red bronze Mo<sub>3</sub>KO<sub>9</sub> (space group C2/m); rVV10; cell volume (Z = 4): 714.5 Å³; volume per atom: 13.74 Å³
TaTi<sub>3</sub>C<sub>2</sub>As<sub>2</sub> (space group P3m1); PET-OMat-S (machine-learned potential); cell volume (8 atoms): 108.9 Å³; volume per atom: 13.61 Å³
CdMg<sub>3</sub>Te<sub>4</sub> (space group P-43m); PET-MAD-S 1.6 (machine-learned potential); cell volume: 272.5 Å³; number of formula units Z: 1; volume per atom: 34.06 Å³
Mg<sub>2</sub>TeI<sub>2</sub> (space group R-3m); HSE06+D3; cell volume (hexagonal axes, Z = 3): 437.1 Å³
Al<sub>2</sub>GaBP<sub>4</sub> (space group Cm); SevenNet-l3i5 (machine-learned potential); cell volume: 288.4 Å³; number of formula units Z: 2
WSb (space group P6<sub>3</sub>/mmc); DFT-PBEsol (remark: doubtful); cell volume (4 atoms): 84.52 Å³
ZnCdMgSe<sub>3</sub> (space group P3m1); WC; cell volume (6 atoms): 152.9 Å³
Pd<sub>2</sub>MnSc (space group P4/mmm); DFT-r2SCAN; cell volume: 64.44 Å³; number of atoms in the cell: 4
HfPd2Al (space group I4/mmm); LAK; cell volume: 135.4 Å³; number of formula units Z: 2
Ga<sub>3</sub>In<sub>5</sub>Sr<sub>3</sub>BaGe<sub>15</sub> (space group R3); r2SCAN+rVV10; cell volume (hexagonal axes, Z = 6): 4034 Å³
AuPbSn (space group R3m); DFT-r2SCAN; cell volume (hexagonal axes): 247.5 Å³; number of formula units Z: 3
InAu<sub>3</sub>Sb<sub>2</sub> (space group Cmcm); N12; cell volume: 552.1 Å³; number of formula units Z: 4